Calculated properties

PtRhMo₂ (space group Cmmm); SevenNet-l3i5 (machine-learned potential); unit-cell volume 122.0 Å³; number of formula units Z 2
VCrCoCaSe₆ (space group P-1); r²SCAN; unit-cell volume (Z = 8) 1724 Å³